Simulation summary

[WC] La2PtNi3 (R-3m): density of states within about 0.2 eV of the Fermi level = 0.577 states/eV per atom
[revTPSS] LaRu2SiP (I4mm): density of states within about 0.2 eV of the Fermi level = 0.430 states/eV per atom